## cesium lithium neptunium chloride CsLiNpCl6 (space group #163)
r²SCAN+U results
magnetization M: 0.33 Bohr magnetons per atom

## niobium silicide NbSi (space group #198)
r²SCAN results
remark: metallic, and in good metals electrons carry most of the heat
electronic thermal conductivity κ_e at room temperature estimated using the Wiedemann-Franz law: 22 W m⁻¹ K⁻¹
B/G ratio: 2.17
longitudinal wave velocity: 6.85 km s⁻¹
transverse wave speed c_T: 3.66 km s⁻¹
mean acoustic wave velocity: 4.09 km s⁻¹
T_D: 483 K
minimum lattice contribution to the thermal conductivity: 1.2 W m⁻¹ K⁻¹

## IrWO4 (space group I41md)
r²SCAN results
lowest optical phonon frequency at Γ (imaginary shown as negative): 135.9 1/cm

## KSn2Cl5 (space group I4/mcm)
r²SCAN + spin-orbit coupling results
valence-band spin-splitting energy: 0.00 meV
spin-splitting parameter α of the valence band: 0.00 eV Å
spin splitting Δ_CB: 0.00 meV
conduction band spin splitting parameter α_c: 0.00 eV Å

## magnesium beryllium selenide MgBeSe2 (space group #8), electrons in the conduction band
r²SCAN + spin-orbit coupling results
300 K Seebeck coefficient when doped to 1e+18 carriers per cubic centimeter: -494 uV/K
300 K Seebeck coefficient when doped to 1e+19 carriers per cubic centimeter: -298 uV/K
300 K Seebeck coefficient when doped to 1e+20 carriers per cubic centimeter: -123 uV/K
300 K Seebeck coefficient when doped to 1e+21 carriers per cubic centimeter: -32 uV/K

## magnesium zinc oxide Mg3ZnO4 (space group #65), biaxially strained by +3.6% in the (001) plane
PET-MAD-S 1.6 (machine-learned potential) results
strain energy E_s: 26.16 meV per atom
⟨σ_∥⟩ (tension positive): 11.74 GPa

## cesium cerium vanadium selenide Cs2Ce2VSe6 (space group #12)
HSE06 results
calculated min. direct gap: 0.17 eV

## ZnAlSbTe (space group #160)
HSE06 + spin-orbit coupling results
intrinsic a-axis thermopower at 900 K: -262 uV/K
intrinsic S_cc(900 K): -362 uV/K